Q: What does DFT-PBEsol give for Al3B3N3SbP2 (space group P31m)?
A: The volume of the unit cell (12 atoms) is 147.7 Å³ and the volume per atom is 12.31 Å³.

Q: What does DFT-r2SCAN give for orthorhombic WTiO₄ (space group Cmmm, No. 65)?
A: The volume of the unit cell is 129.5 Å³ and the number of atoms in the cell is 12.

Task: estimate the DFT-r2SCAN result for orthorhombic BaMn₂O₃ (space group Immm, No. 71).
Answer: volume of the unit cell 167.6 Å³ and number of formula units Z 2

Task: estimate the DFT-r2SCAN result for Ba4Mo9S22 (space group P-1).
Answer: volume of the unit cell 1551 Å³, number of formula units Z 2 and volume per atom 22.16 Å³

Task: estimate the SevenNet-0 (machine-learned potential) result for monoclinic TiWNiCu (space group Pm, No. 6) (remark: doubtful: it relaxed to a cell whose proportions differ from the given one's by over 8%).
Answer: volume of the unit cell (Z = 2) 108.7 Å³

Q: What does SG4 give for orthorhombic Ag₃Zn₂Al (space group Cmmm, No. 65)?
A: The volume of the unit cell is 184.5 Å³ and the number of atoms in the cell is 12.

Q: What does PET-MAD-S 1.6 (machine-learned potential) give for orthorhombic RhIr₃ (space group Cmmm, No. 65)?
A: The volume of the unit cell is 113.1 Å³ and the number of formula units Z is 2.

Q: What does DFT-r2SCAN give for cubic NaTaN₂ (space group Fd-3m, No. 227)?
A: The volume of the unit cell is 730.2 Å³ and the number of formula units Z is 16.